Computed values

crystal	symmetry	theory	remark	result
AgSbSe	C2/m, No. 12	SG4	-	conventional cell volume (12 atoms) 284.0 Å³; volume per atom 23.67 Å³
Cs3HgI3	R-3, No. 148	r2SCAN+rVV10	-	conventional cell volume (hexagonal axes, 42 atoms) 2509 Å³; volume per atom 59.74 Å³
Na2InScSe4	I-4	OFR2	-	conventional cell volume 466.8 Å³; number of formula units Z 2; volume per atom 29.17 Å³
Cs3AgTe	P63/m, No. 176	SevenNet-l3i5 (machine-learned potential)	-	conventional cell volume (10 atoms) 496.9 Å³; volume per atom 49.69 Å³
Sr2SeS	P4/mmm, No. 123	LDA	-	conventional cell volume 109.6 Å³; number of formula units Z 1; volume per atom 27.39 Å³
nickel disulfide	Pnnm, No. 58	r2SCAN+rVV10	-	conventional cell volume (6 atoms) 88.51 Å³
ZnMo2O7	P21, No. 4	r2SCAN	-	conventional cell volume (Z = 2) 362.2 Å³
PtPdTe3Se	P3m1, No. 156	r2SCAN+D3(BJ)	-	conventional cell volume (Z = 1) 139.9 Å³; volume per atom 23.32 Å³
Ba3SrAu2O4I2	Cm, No. 8	SevenNet-l3i5 (machine-learned potential)	-	conventional cell volume (24 atoms) 683.8 Å³
KInBr3	R3, No. 146	PET-MAD-S 1.6+D3(BJ) (machine-learned potential)	-	conventional cell volume (hexagonal axes, Z = 6) 1045 Å³
Mg8InTe6Se3	P1, No. 1	HSEsol	-	conventional cell volume 1107 Å³; number of formula units Z 2
Y3IrI3	P21/m	r2SCAN	-	conventional cell volume 462.7 Å³; number of atoms in the cell 14
Ti2Ni2GeSi	Pmn21, No. 31	PBEsol	-	conventional cell volume (12 atoms) 159.4 Å³
Fr2AuSbCl6	Fm-3m, No. 225	r2SCAN+rVV10	-	conventional cell volume (Z = 4) 1207 Å³
SrPb4Se2S3	Immm	LDA	-	conventional cell volume (Z = 2) 527.5 Å³
CrRu2	C2/m, No. 12	PET-OMat-S (machine-learned potential)	-	conventional cell volume (Z = 4) 157.8 Å³; volume per atom 13.15 Å³
Ga4PAsBi2	Cm, No. 8	r2SCAN	-	conventional cell volume 424.2 Å³; number of formula units Z 2
cadmium(II) chloride	R-3m, No. 166	r2SCAN+D3(BJ)	-	conventional cell volume (hexagonal axes, Z = 3) 222.1 Å³; volume per atom 24.68 Å³
magnesium sulphate	Cmcm, No. 63	LDA	-	conventional cell volume 256.7 Å³; number of atoms in the cell 24; volume per atom 10.70 Å³
Er(OH)2Cl	P21/m, No. 11	PBE	-	conventional cell volume 144.8 Å³; number of atoms in the cell 12
ErSeI	Pmmn, No. 59	r2SCAN+D3(BJ)	not the ground state	conventional cell volume (6 atoms) 207.3 Å³
Ti3TaC2N2	R-3m	PBEsol	-	conventional cell volume (hexagonal axes) 237.6 Å³; number of formula units Z 3
NaLi6Sn2	Pnnm, No. 58	r2SCAN+rVV10	-	conventional cell volume (Z = 2) 335.2 Å³
Fe2CoAlC	P4/mmm, No. 123	r2SCAN	-	conventional cell volume 54.10 Å³; number of formula units Z 1; volume per atom 10.82 Å³
TlGaO2	Ima2, No. 46	r2SCAN	-	conventional cell volume 252.3 Å³; number of formula units Z 4
lithium indium telluride	I-42d, No. 122	HSE06+D3	-	conventional cell volume (Z = 4) 492.8 Å³; volume per atom 30.80 Å³
MgNiCuSn	F-43m, No. 216	HSE06	-	conventional cell volume (16 atoms) 241.4 Å³
Ta3Mo	Cmcm, No. 63	PBEsol	-	conventional cell volume 271.9 Å³; number of formula units Z 4
Y5LiS8	I-4, No. 82	r2SCAN+SOC	-	conventional cell volume (Z = 2) 574.4 Å³
TaNbAsP	Imm2, No. 44	r2SCAN	-	conventional cell volume 133.1 Å³; number of formula units Z 2
rhombohedral perovskite barium cerate	-	r2SCAN	-	conventional cell volume (hexagonal axes) 515.1 Å³; number of formula units Z 6; volume per atom 17.17 Å³
V3Fe3Sn4	Cm, No. 8	r2SCAN	-	conventional cell volume (Z = 8) 1426 Å³